LiScSi2O6 clinopyroxene(001) (C2/c, #15), d_slab = 7.5 Å / HISS (remark: doubtful: it includes the strain energy of another functional's geometry) / surface energy 1.56 J/m²